{"formula": "LiInO2", "sg": "R-3m", "xc": "DFT-HSE06", "cell volume (hexagonal axes, Z = 3) [Å³]": 161.0}
{"formula": "Rh6CuNiAl4", "sg": "I4/mmm", "xc": "MACE-MPA-0 (machine-learned potential)", "cell volume V (24 atoms) [Å³]": 320.0, "volume per atom [Å³]": 13.33}
{"formula": "Ag2InGaSe4 (silver indium gallium selenide)", "sg": "I-4", "xc": "DFT-HSE06", "volume of the unit cell (16 atoms) [Å³]": 426.4}
{"formula": "Au4GeBi5", "sg": "C2/m", "xc": "r²SCAN+rVV10", "volume of the unit cell [Å³]": 509.4, "number of atoms in the cell": 20}
{"formula": "ScIrSn intermetallic", "sg": "P-62m", "xc": "DFT-r2SCAN", "volume of the conventional unit cell [Å³]": 169.2, "number of formula units Z": 3, "volume per atom [Å³]": 18.80}
{"formula": "NbCr6Ge6", "sg": "P6/mmm", "xc": "MACE-MPA-0 (machine-learned potential)", "unit-cell volume [Å³]": 182.6, "number of atoms in the cell": 13, "volume per atom [Å³]": 14.05}
{"formula": "BiInNa2IBr5", "sg": "P1", "xc": "PET-OMat-S (machine-learned potential)", "conventional cell volume [Å³]": 368.8, "number of formula units Z": 1}
{"formula": "Ni2OTe", "sg": "P3m1", "xc": "DFT-PBEsol", "volume of the conventional unit cell [Å³]": 59.03, "number of atoms in the cell": 4}
{"formula": "BaPtGaGe2 (barium platinum gallium germanide)", "sg": "I4mm", "xc": "MACE-MPA-0 (machine-learned potential)", "cell volume V (Z = 2) [Å³]": 222.4}
{"formula": "Nb3C4 (niobium carbide)", "sg": "Immm", "xc": "DFT-HSE06", "volume of the unit cell (14 atoms) [Å³]": 143.2, "volume per atom [Å³]": 10.23}
{"formula": "SrMo2O7 (strontium molybdenum oxide)", "sg": "Cmme", "xc": "DFT-r2SCAN", "unit cell volume [Å³]": 697.2, "number of atoms in the cell": 40, "volume per atom [Å³]": 17.43}
{"formula": "CaCu9Ga4", "sg": "I4/mcm", "xc": "DFT-r2SCAN", "volume of the unit cell [Å³]": 789.6, "number of formula units Z": 4}
{"formula": "LiHF2", "sg": "R-3m", "xc": "SevenNet-0 (machine-learned potential)", "volume of the unit cell (hexagonal axes, Z = 3) [Å³]": 107.2}
{"formula": "ZrTiC (zirconium titanium carbide)", "sg": "P-62m", "xc": "DFT-r2SCAN", "volume of the conventional unit cell [Å³]": 119.9, "number of atoms in the cell": 9}
{"formula": "SrInSn", "sg": "P63/mmc", "xc": "DFT-r2SCAN", "unit cell volume (Z = 4) [Å³]": 379.5}
{"formula": "AgIn3Bi2 intermetallic", "sg": "Cmcm", "xc": "r²SCAN+rVV10", "cell volume V [Å³]": 650.2, "number of atoms in the cell": 24}
{"formula": "Na4Fe5O10 (sodium iron oxide)", "sg": "P-1", "xc": "r²SCAN+U", "unit cell volume [Å³]": 210.5, "number of formula units Z": 1}
{"formula": "Li2ScBi", "sg": "Fm-3m", "xc": "DFT-PBEsol", "unit cell volume (Z = 4) [Å³]": 308.6}
{"formula": "RhSn2 intermetallic", "sg": "I4/mcm", "xc": "vdW-DF-cx", "volume of the conventional unit cell [Å³]": 239.1, "number of atoms in the cell": 12, "volume per atom [Å³]": 19.93}
{"formula": "Ti2MoIrSi4 (titanium molybdenum iridium silicide)", "sg": "Pm", "xc": "PET-MAD-S 1.6 (machine-learned potential)", "cell volume [Å³]": 114.1, "number of atoms in the cell": 8, "volume per atom [Å³]": 14.27}
{"formula": "Al2Ga2PSb3", "sg": "R3m", "xc": "MS-B86bl", "cell volume (hexagonal axes, 24 atoms) [Å³]": 659.3}
{"formula": "NaSbSe2", "sg": "C2/c", "xc": "r²SCAN+rVV10", "unit cell volume (Z = 8) [Å³]": 849.0, "volume per atom [Å³]": 26.53}
{"formula": "PtNi4 intermetallic", "sg": "C2/m", "xc": "EAM (force field)", "unit-cell volume [Å³]": 113.3, "number of formula units Z": 2, "volume per atom [Å³]": 11.33}
{"formula": "MgAl2TiO6", "sg": "R-3", "xc": "DFT-r2SCAN", "conventional cell volume (hexagonal axes) [Å³]": 2242, "number of atoms in the cell": 240}
{"formula": "EuRu4Sb12 (europium ruthenium antimonide)", "sg": "Im-3", "xc": "PET-OMat-S (machine-learned potential)", "unit cell volume [Å³]": 828.3, "number of formula units Z": 2}
{"formula": "CsAgF4 (cesium silver fluoride)", "sg": "I4/mcm", "xc": "r²SCAN+rVV10", "volume of the conventional unit cell (Z = 4) [Å³]": 467.8}
{"formula": "SrCu2As2 (strontium copper arsenide)", "sg": "I4/mmm", "xc": "PET-OMAD-S (machine-learned potential)", "volume of the unit cell (10 atoms) [Å³]": 184.4, "volume per atom [Å³]": 18.44}
{"formula": "Pd3Sb (palladium antimonide)", "sg": "Cmcm", "xc": "DFT-r2SCAN", "conventional cell volume (16 atoms) [Å³]": 261.8}
{"formula": "RhCo2Ni", "sg": "Pmm2", "xc": "DFT-PBE", "cell volume V (Z = 1) [Å³]": 47.61}
{"formula": "Ti7NiSi8 (titanium nickel silicide)", "sg": "Pm", "xc": "DFT-PBE", "volume of the unit cell (16 atoms) [Å³]": 235.1}
{"formula": "Sn2Pb2SeS3", "sg": "Cmmm", "xc": "DFT-PBEsol", "unit cell volume [Å³]": 405.9, "number of formula units Z": 2}
{"formula": "GaLiSSe", "sg": "I2_12_12_1", "xc": "DFT-PBE", "volume of the unit cell [Å³]": 358.5, "number of atoms in the cell": 16}